Calculated properties

## Mn<sub>2</sub>O<sub>6</sub>Sr<sub>3</sub> (No. 166)
r2SCAN+U results
net moment m per formula unit: 0.00 Bohr magnetons

## CrW2O6 (P42/mnm)
r2SCAN+U results
net moment m per formula unit: 6.00 Bohr magnetons

## Y2AlSi3 (P-6m2)
r2SCAN meta-GGA results
net moment m per formula unit: 0.00 Bohr magnetons

## EuMnO3 (Pnma)
r2SCAN meta-GGA results
remark: the magnetic order is undecided
net moment m per formula unit: 2.84 Bohr magnetons

## Ag<sub>2</sub>S<sub>3</sub> (No. 43)
r2SCAN+rVV10 results
net moment m per formula unit: 0.00 Bohr magnetons

## Sc5As2Se4 (C2/m)
r2SCAN+rVV10 results
net moment m per formula unit: 0.00 Bohr magnetons

## AlFO<sub>4</sub>S (No. 2)
r2SCAN meta-GGA results
net moment m per formula unit: 0.00 Bohr magnetons

## Zr3P2S2 (Cmmm)
r2SCAN meta-GGA results
net moment m per formula unit: 0.00 Bohr magnetons

## Au<sub>6</sub>MgPd (No. 69)
r2SCAN meta-GGA results
net moment m per formula unit: 0.00 Bohr magnetons

## KLiNaNiO<sub>2</sub> (No. 119)
PBEsol+SOC results
remark: another spin order may be lower
net moment m per formula unit: 1.00 Bohr magnetons

## SSc<sub>2</sub>Se<sub>2</sub> (No. 47)
HSE06 hybrid DFT results
net moment m per formula unit: 0.00 Bohr magnetons

## L12-ordered Fe<sub>3</sub>Pt
DFT (PBE) results
net moment m per formula unit: 8.62 Bohr magnetons

## Sr2NbVO6 (I4/m)
r2SCAN+U results
net moment m per formula unit: 0.00 Bohr magnetons

## O<sub>5</sub>Y<sub>4</sub> (No. 5)
r2SCAN meta-GGA results
net moment m per formula unit: 0.00 Bohr magnetons

## CoPt<sub>3</sub>Sn<sub>2</sub>U<sub>4</sub> (No. 38)
DFT (PBEsol) results
remark: another spin order may be lower
net moment m per formula unit: 6.15 Bohr magnetons

## CO<sub>5</sub>Sb<sub>2</sub> (No. 20)
r2SCAN+rVV10 results
net moment m per formula unit: 0.00 Bohr magnetons